First-principles data

trigonal Nb2Ge [P-3m1]
functional: LDA
cell volume: 52.68 Å³
number of atoms in the cell: 3

AgScMo2O8 [P-3m1]
functional: r2SCAN
cell volume (12 atoms): 187.0 Å³

α-cristobalite BeF2 [P4_12_12]
functional: r2SCAN
cell volume (Z = 4): 139.6 Å³

rhombohedral ordered NaCl0.5Br0.5 [R-3m]
functional: r2SCAN
cell volume (hexagonal axes): 287.6 Å³
number of atoms in the cell: 12